Computed values

[r2SCAN+rVV10] Br₅Cu₂Pt [P1, #1]: net moment per formula unit = 0.00 μB
[r2SCAN] Co₄La₃Ni₂ [C2/m, #12]: net moment per formula unit = 0.00 μB
[r2SCAN+rVV10] NbSe₅ [Cmcm, #63]: net moment per formula unit = 0.00 μB
[r2SCAN+rVV10] AgK₃Te₅ [Amm2, #38]: net moment per formula unit = 0.00 μB
[r2SCAN+rVV10] Ag₂CuTe₄V [P4̄2m, #111]: net moment per formula unit = 0.00 μB
[r2SCAN] CoCuMn₂Se₄ [P4̄2m, #111] (remark: another spin order may be lower): net moment per formula unit = 10.00 μB
[r2SCAN] BBe₇P₃ [R3m, #160]: net moment per formula unit = 0.00 μB
[r2SCAN] Al₃Fe₄Ti₂ [P3̄m1, #164] (remark: the magnetic order is undecided): net moment per formula unit = 1.00 μB
[r2SCAN+rVV10] AuBi₂GeSe₅ [P2/m, #10]: net moment per formula unit = 0.00 μB
[r2SCAN] B₂C₂Ho [P4/mbm, #127] (remark: 4f moments left out): net moment per formula unit = 0.00 μB
[r2SCAN+rVV10] AgBiSr [P6₃/mmc, #194]: net moment per formula unit = 0.00 μB
[PBE] Cs3Ag2Cd3F12 [P1]: net moment per formula unit = 0.00 μB